Computed values

r2SCAN run on V₇W (Im3̄m, #229) finished: unit-cell volume (Z = 2) = 218.1 Å³, volume per atom = 13.63 Å³
r2SCAN run on Mg₄Hf₁₁N₁₆ (I4/mmm, #139) finished: unit-cell volume = 717.3 Å³, number of formula units Z = 2
LDA run on CuAsTe₃ (Cmc2₁, #36) finished: unit-cell volume = 543.8 Å³, number of atoms in the cell = 20
r2SCAN run on LaNi₅Si₃ (Cmcm, #63) finished: unit-cell volume = 501.8 Å³, number of atoms in the cell = 36
EAM (force field) run on fcc Cu finished: unit-cell volume = 47.24 Å³, number of atoms in the cell = 4
PBE run on SnSi₃Ge₄ (Amm2, #38) finished: unit-cell volume = 380.3 Å³, number of formula units Z = 2
vdW-DF-C09 run on C4Cl3CoO4Si (R3) finished: unit-cell volume (hexagonal axes) = 665.1 Å³, number of formula units Z = 3, volume per atom = 17.05 Å³
r2SCAN run on SrAl₂GeO₆ (P2₁, #4) finished: unit-cell volume (20 atoms) = 364.6 Å³